* ZnHfO3 (zinc hafnium oxide) (space group R-3): LDA+U mean electron mass 0.40 electron masses
* CsCuThSe3 (cesium copper thorium selenide) (space group Cmcm): r²SCAN+rVV10 quadrupole coupling size (Cu) 1.82 MHz, highest NQR line (Cu) 0.927 MHz, field gradient Vzz (Th) 7.93 ×10²¹ V/m², field gradient's asymmetry (Th) 0.99, quadrupole coupling size (Th) 596 MHz, highest NQR line (Th) 158 MHz